MACE-MPA-0 (machine-learned potential) predicts that BaNiO3 in P63mc has a cell volume V (Z = 2) of 136.8 Å³. DFT-r2SCAN predicts that ordered Hg0.5Zn0.5I2 in I41cd, tetragonal has a volume of the conventional unit cell of 4003 Å³ and a number of atoms in the cell of 96. r²SCAN+D3(BJ) predicts that In2Al5GaTeSe3S4 in Cm, monoclinic has a unit cell volume of 799.2 Å³, a number of formula units Z of 2 and a volume per atom of 24.97 Å³. DFT-r2SCAN predicts that YAl2C2 in P63/mmc, hexagonal has a unit cell volume of 257.0 Å³, a number of formula units Z of 4 and a volume per atom of 12.85 Å³. DFT-PBEsol gives Al5P4Sb in I-4 a cell volume of 438.4 Å³ and a number of formula units Z of 2. LAK predicts that OsO2 in P42/mnm has a volume of the unit cell of 67.14 Å³ and a number of formula units Z of 2. DFT-r2SCAN predicts that AcGaOS2 in Pbcm has a unit cell volume of 396.4 Å³, a number of formula units Z of 4 and a volume per atom of 19.82 Å³. DFT-r2SCAN gives K3NiSiO5 in P-1, triclinic a volume of the unit cell (20 atoms) of 324.4 Å³ and a volume per atom of 16.22 Å³. r²SCAN+U predicts that VWCl6 in R-3, rhombohedral has a unit cell volume (hexagonal axes) of 543.6 Å³ and a number of atoms in the cell of 24. DFT-r2SCAN gives Zn7SeS5Te in Cm, monoclinic a volume of the conventional unit cell (Z = 2) of 592.0 Å³ and a volume per atom of 21.14 Å³. DFT-PBEsol gives Sc3Hf2TaRu6 in Cmmm, orthorhombic a cell volume V (Z = 2) of 385.1 Å³ and a volume per atom of 16.04 Å³. r²SCAN+rVV10 predicts that Ag2In2TiS4 in P42/mcm, tetragonal has a unit cell volume (18 atoms) of 446.6 Å³. DFT-r2SCAN predicts that TlH2PO4 in P21/c, monoclinic has a unit cell volume of 410.9 Å³ and a number of formula units Z of 4. DFT-r2SCAN gives La2ScGaO6 in P21/c, monoclinic a conventional cell volume (Z = 2) of 251.8 Å³. DFT-r2SCAN predicts that Ba4MnO4N in P4/nmm has a volume of the conventional unit cell (20 atoms) of 374.2 Å³. DFT-r2SCAN gives SrCa2CdS4 in Cmmm, orthorhombic a conventional cell volume of 375.0 Å³ and a number of formula units Z of 2. DFT-r2SCAN gives AgNbS3 in R3c, rhombohedral a volume of the unit cell (hexagonal axes) of 619.7 Å³ and a number of atoms in the cell of 30. r²SCAN+rVV10 predicts that TiMnRuAl in F-43m, cubic has a cell volume V of 221.4 Å³, a number of atoms in the cell of 16 and a volume per atom of 13.84 Å³. DFT-r2SCAN predicts that SnO2 in Pbca has a unit-cell volume (24 atoms) of 303.1 Å³. mBEEF predicts that Mg3IrGa3Ge2 in P-62m, hexagonal has a unit-cell volume (Z = 1) of 155.4 Å³ and a volume per atom of 17.27 Å³. revPBE predicts that RbAuC2N2 in R-3, rhombohedral has a unit-cell volume (hexagonal axes, Z = 9) of 1581 Å³ and a volume per atom of 29.28 Å³. HSE12s predicts that Ta4Nb5 in P-3m1, trigonal has a cell volume (9 atoms) of 161.5 Å³. LAK predicts that rutile-type SiO2 has a volume of the conventional unit cell (Z = 2) of 47.11 Å³ and a volume per atom of 7.852 Å³. DFT-PBEsol predicts that AgCu2Sn in Pmn21 has a unit-cell volume of 122.9 Å³ and a number of formula units Z of 2. r²SCAN+rVV10 predicts that Rb2TlUTe4 in P2/m, monoclinic has a unit-cell volume (8 atoms) of 311.2 Å³. DFT-r2SCAN predicts that Cs3KMoWO8 in P3m1, trigonal has a unit-cell volume of 306.8 Å³ and a number of formula units Z of 1. DFT-r2SCAN predicts that NaRuO2F2 in I41md has a conventional cell volume (24 atoms) of 278.6 Å³. PET-OMat-S (machine-learned potential) predicts that Ni2GaAs in Pmn21, orthorhombic has a unit-cell volume of 109.9 Å³, a number of formula units Z of 2 and a volume per atom of 13.74 Å³. r²SCAN+D3(BJ) predicts that YHBrI in P-3m1, trigonal has a unit cell volume of 195.0 Å³, a number of atoms in the cell of 8 and a volume per atom of 24.37 Å³. DFT-HSE06 gives Pt2AuIn in P4/mmm a volume of the unit cell of 66.78 Å³, a number of formula units Z of 1 and a volume per atom of 16.69 Å³. PET-OMat-S (machine-learned potential) gives Pb5C2Ge3 in Cm a volume of the conventional unit cell of 542.8 Å³ and a number of formula units Z of 2. DFT-r2SCAN predicts that Tl2PtF6 in P-3m1 has a unit cell volume of 146.6 Å³ and a number of atoms in the cell of 9.